Sr$_{3}$AsN in Cmcm, #63 by r2SCAN+rVV10 => volume of the unit cell 522.8 Å³, number of atoms in the cell 20
NiAsS4 in C2/m by r2SCAN+rVV10 => volume of the unit cell 219.9 Å³, number of formula units Z 2
CsAgF$_{4}$ (cesium tetrafluoroargentate(III)) in P4/mmm, #123 by DFT (LDA) => volume of the unit cell 103.6 Å³, number of formula units Z 1, volume per atom 17.27 Å³
TiSnS4 in C2/m by PBE+D3(BJ) => volume of the unit cell (Z = 2) 244.7 Å³, volume per atom 20.39 Å³
Ba$_{2}$InO$_{3}$Cl in P4/nmm, #129 by DFT (r2SCAN) => volume of the unit cell (14 atoms) 270.6 Å³, volume per atom 19.33 Å³
Ti3CN2 in Immm by DFT-PBE => volume of the unit cell 117.2 Å³, number of formula units Z 2, volume per atom 9.764 Å³
V$_{2}$Ni$_{3}$Ru in Cmmm, #65 by DFT (r2SCAN) => volume of the unit cell 141.1 Å³, number of atoms in the cell 12
CeCrB$_{4}$ in Pbam, #55 by DFT (r2SCAN) => volume of the unit cell (24 atoms) 246.2 Å³, volume per atom 10.26 Å³